DFT results

With r²SCAN, we obtain for Mg4SSe2Te in P-4m2 (-1.6% uniaxial strain along [110]) a frequency of the lowest Γ-point optical mode (negative values denote imaginary frequencies) of 53.19 cm⁻¹, an orientationally averaged electronic relative permittivity ε<sub>r</sub>,∞ of 4.376 and a long-wavelength refractive index n<sub>∞</sub> averaged over polarisation directions of 2.092.

With SevenNet-0 (machine-learned potential), we obtain for rhombohedral YSc<sub>2</sub>Ga<sub>2</sub>N<sub>5</sub> in R3m a frequency of the lowest Γ-point optical mode (negative values denote imaginary frequencies) of -100.2 cm⁻¹.

Calculations on orthorhombic Sr<sub>2</sub>TaNO<sub>3</sub> in Cmcm with GGA-PBEsol yield a frequency of the lowest Γ-point optical mode (negative values denote imaginary frequencies) of -81.34 cm⁻¹.

With r²SCAN, we obtain for monoclinic HfSnO<sub>4</sub> in C2/c a frequency of the lowest Γ-point optical mode (negative values denote imaginary frequencies) of 113.3 cm⁻¹, an orientationally averaged electronic relative permittivity ε<sub>r</sub>,∞ of 4.531 and a long-wavelength refractive index n<sub>∞</sub> averaged over polarisation directions of 2.129.

With LDA, we obtain for tetragonal Hf<sub>2</sub>Ir<sub>2</sub>BiSb in P-4m2 a frequency of the lowest Γ-point optical mode (negative values denote imaginary frequencies) of 93.06 cm⁻¹.

Calculations on C16 Zr<sub>2</sub>Ni (+1.5% uniaxial strain parallel to [110]) with PET-OMat-S (machine-learned potential) yield a frequency of the lowest Γ-point optical mode (negative values denote imaginary frequencies) of 101.9 cm⁻¹.

Calculations on rhombohedral Mo<sub>2</sub>N (dimolybdenum nitride) in R-3m (8 GPa) with WC yield a frequency of the lowest Γ-point optical mode (negative values denote imaginary frequencies) of 145.7 cm⁻¹.

With rVV10, we obtain for monoclinic InGaS<sub>3</sub> in P2<sub>1</sub>/m (same cell size and shape as InGaSe<sub>3</sub>) a frequency of the lowest Γ-point optical mode (negative values denote imaginary frequencies) of 16.79 cm⁻¹.